Calculated properties

| formula | space group | method | remark | result |
|---|---|---|---|---|
| Ba5Sr2Au2 | P-3m1, trigonal | MACE-MPA-0 (machine-learned potential) | - | unit-cell volume 469.4 Å³; number of formula units Z 1; volume per atom 52.15 Å³ |
| CoCrS2Br2 | Pmm2 | rev-vdW-DF2 | - | unit-cell volume 124.8 Å³; number of formula units Z 1 |
| CsBa | Pm-3m | GGA-PBEsol | - | unit-cell volume (2 atoms) 151.6 Å³ |
| WFeSi | Pnma, orthorhombic | r²SCAN | - | unit-cell volume (Z = 4) 149.4 Å³ |
| MoGeSi | I4mm, tetragonal | GGA-PBE | - | unit-cell volume 86.88 Å³; number of formula units Z 2; volume per atom 14.48 Å³ |
| CoSi | Pnma, orthorhombic | HSE | - | unit-cell volume 89.10 Å³; number of atoms in the cell 8; volume per atom 11.14 Å³ |
| V2CoRh9 | P4/mmm | r²SCAN | - | unit-cell volume 160.7 Å³; number of atoms in the cell 12 |
| GeO2 | I4/m, tetragonal | PET-OMAD-S (machine-learned potential) | - | unit-cell volume 275.4 Å³; number of atoms in the cell 24 |
| BaB2ZrO6 | R-3, rhombohedral | GGA-PBEsol | - | unit-cell volume (hexagonal axes, Z = 3) 389.4 Å³ |
| half-Heusler TiPtGe | - | optB88-vdW | - | unit-cell volume 215.6 Å³; number of atoms in the cell 12 |
| Ca3NSb | P63/mmc, hexagonal | r2SCAN50 | - | unit-cell volume 240.5 Å³; number of formula units Z 2 |
| W2Ag | Fmmm, orthorhombic | PET-OMAD-S (machine-learned potential) | - | unit-cell volume (Z = 4) 191.7 Å³; volume per atom 15.97 Å³ |
| LiPF6 | Fm-3m, cubic | r²SCAN | - | unit-cell volume (32 atoms) 381.3 Å³ |
| ScSbS3 | P21/m, monoclinic | HSE06+D3 | - | unit-cell volume (10 atoms) 220.4 Å³; volume per atom 22.04 Å³ |
| ZrGeO4 | P4/nbm, tetragonal | rigid-ion Morse (force field) | - | unit-cell volume 124.6 Å³; number of formula units Z 2 |
| HfWC | P3m1, trigonal | WC | - | unit-cell volume (Z = 1) 41.59 Å³ |
| Ba8V15ReO40(SeO3)8 | Pm, monoclinic | r²SCAN | - | unit-cell volume 1367 Å³; number of atoms in the cell 96 |
| V5O12 | P-1, triclinic | r²SCAN | - | unit-cell volume 195.0 Å³; number of formula units Z 1; volume per atom 11.47 Å³ |
| AuSbAsBr | R3m, rhombohedral | GGA-PBEsol | - | unit-cell volume (hexagonal axes) 293.7 Å³; number of formula units Z 3 |
| Cu4C4N4TeSeS2 | Cm, monoclinic | r²SCAN | - | unit-cell volume 610.8 Å³; number of formula units Z 2; volume per atom 19.09 Å³ |
| CsVBr3 | P63/mmc, hexagonal | GGA-PBEsol | not the ground state | unit-cell volume 307.3 Å³; number of atoms in the cell 10 |
| GeSiCSn | R3m | PET-OMAD-S (machine-learned potential) | - | unit-cell volume (hexagonal axes) 219.8 Å³; number of atoms in the cell 12; volume per atom 18.32 Å³ |
| CaY2HfSe6 | Fdd2 | r2SCAN+rVV10 | - | unit-cell volume 2184 Å³; number of formula units Z 8 |
| TiNi6Al | Pmm2, orthorhombic | vdW-DF-C09 | - | unit-cell volume (8 atoms) 89.74 Å³; volume per atom 11.22 Å³ |
| NaScSn2O6 | R3 | r²SCAN | - | unit-cell volume (hexagonal axes) 362.4 Å³; number of atoms in the cell 30 |
| Mn2Pt | Pnma | r²SCAN | - | unit-cell volume (12 atoms) 176.0 Å³; volume per atom 14.67 Å³ |
| V6Pd2CuAu | Amm2 | GGA-PBEsol | doubtful: it relaxed to a cell whose proportions differ from the given one's by over 8% | unit-cell volume (Z = 2) 271.0 Å³ |
| InAlO3 | Cm, monoclinic | MACE-MPA-0 (machine-learned potential) | - | unit-cell volume 234.3 Å³; number of atoms in the cell 20 |
| TiTa2C2 | Immm, orthorhombic | r²SCAN | - | unit-cell volume 127.3 Å³; number of atoms in the cell 10 |
| 3R delafossite CuYO2 | - | PET-MAD-S 1.6 (machine-learned potential) | - | unit-cell volume (hexagonal axes, Z = 3) 183.6 Å³; volume per atom 15.30 Å³ |
| NiCu | Cmmm, orthorhombic | MACE-MPA-0 (machine-learned potential) | - | unit-cell volume 45.86 Å³; number of formula units Z 2; volume per atom 11.47 Å³ |
| YMgAl | Imma, orthorhombic | GGA-PBE | - | unit-cell volume 273.8 Å³; number of formula units Z 4 |